DFT results

Formula & Symmetry & Functional & Magnetic moment [μB/atom] \\
\hline
Zr-Co-Rh compound Zr$_2$CoRh & Pmn2$_1$ & r2SCAN & 0.00 \\